Ti5VCrBi (Amm2, no. 38) | DFT-r2SCAN | unit cell volume (16 atoms): 280.0 Å³
Li5PSe (P4/mmm, no. 123) | DFT-r2SCAN | unit cell volume (Z = 1): 107.4 Å³ | volume per atom: 15.35 Å³